Computed values

chalcopyrite AgGaTe2; HSEsol; unit cell volume: 475.5 Å³; number of atoms in the cell: 16
Pt3Ag5 (No. 123); r2SCAN meta-GGA; unit cell volume (8 atoms): 131.3 Å³
SnGe3C2 (P3m1); r²SCAN-L; unit cell volume (6 atoms): 103.3 Å³
Hf3Fe (Cmcm); MACE-MPA-0 (machine-learned potential); unit cell volume (16 atoms): 305.5 Å³; volume per atom: 19.09 Å³
TaVSi4 (No. 180); PET-OMat-S (machine-learned potential); unit cell volume (18 atoms): 249.2 Å³
RuNiGe2 (P21); DFT (PBE); unit cell volume: 110.3 Å³; number of formula units Z: 2
Sc3RuLiAg (No. 139); PET-OMat-S (machine-learned potential); unit cell volume (Z = 4): 457.9 Å³
AgBiCl6 (No. 148); r²SCAN+rVV10; unit cell volume (hexagonal axes): 616.3 Å³; number of atoms in the cell: 24; volume per atom: 25.68 Å³
WN2 (No. 181); HSEsol; unit cell volume (9 atoms): 183.4 Å³; volume per atom: 20.38 Å³
Sc2RuCo (Fm-3m); PET-OMat-S (machine-learned potential); unit cell volume (Z = 4): 254.2 Å³
InGa3Se4Te4 (No. 1); DFT (PBEsol); unit cell volume: 326.9 Å³; number of atoms in the cell: 12
Sc3MgN (No. 221); r2SCAN meta-GGA; unit cell volume (Z = 1): 91.85 Å³
In5N2Sb3 (No. 44); DFT (PBEsol); unit cell volume: 459.7 Å³; number of formula units Z: 2
Li2TiTeO6 (No. 146); DFT (PBEsol); unit cell volume (hexagonal axes, Z = 3): 321.9 Å³
Pt2Cu5Ni (No. 139); EAM (force field); unit cell volume: 187.8 Å³; number of atoms in the cell: 16; volume per atom: 11.74 Å³
CaCdSn (P-62m); r2SCAN meta-GGA; unit cell volume: 238.3 Å³; number of formula units Z: 3
Fe3Co5 (No. 25); DFT (PBE); unit cell volume: 90.69 Å³; number of formula units Z: 1
La3CBi (No. 65); r²SCAN+rVV10; unit cell volume: 565.4 Å³; number of atoms in the cell: 20; volume per atom: 28.27 Å³
MgIn2GeN4 (No. 7); r2SCAN meta-GGA; unit cell volume (16 atoms): 216.5 Å³
BaPbCu4O6 (No. 12); DFT (PBEsol); unit cell volume (24 atoms): 337.5 Å³
Ti2Pt3 (Cmcm); PET-OMat-S (machine-learned potential); unit cell volume (Z = 4): 317.2 Å³; volume per atom: 15.86 Å³
ScFe5Sn2C2 (No. 139); DFT (PBE) (remark: not the ground state); unit cell volume: 259.4 Å³; number of atoms in the cell: 20; volume per atom: 12.97 Å³
YInSe2 (No. 194); r2SCAN meta-GGA; unit cell volume: 228.6 Å³; number of atoms in the cell: 8; volume per atom: 28.57 Å³
Mo2Rh3 (P-3m1); MACE-MPA-0 (machine-learned potential); unit cell volume: 147.7 Å³; number of formula units Z: 2; volume per atom: 14.77 Å³
TiRh2 (No. 194); r2SCAN meta-GGA; unit cell volume (Z = 2): 85.41 Å³
Yb3O4Br (Cmcm); r2SCAN meta-GGA; unit cell volume (Z = 4): 523.5 Å³
YGa2ScN4 (No. 111); MACE-MPA-0 (machine-learned potential); unit cell volume (8 atoms): 112.8 Å³; volume per atom: 14.09 Å³
Gd3AlC (Pm-3m); DFT (PBEsol); unit cell volume: 115.7 Å³; number of formula units Z: 1
CrWO5 (P4/n); PBE+U; unit cell volume: 181.9 Å³; number of formula units Z: 2; volume per atom: 12.99 Å³
CSiO4 (No. 150); DFT-LDA; unit cell volume (12 atoms): 131.7 Å³; volume per atom: 10.98 Å³
La2NiBi4 (No. 115); r2SCAN meta-GGA; unit cell volume (7 atoms): 208.2 Å³; volume per atom: 29.75 Å³
ZrN (No. 189); MACE-MPA-0 (machine-learned potential); unit cell volume (6 atoms): 79.64 Å³; volume per atom: 13.27 Å³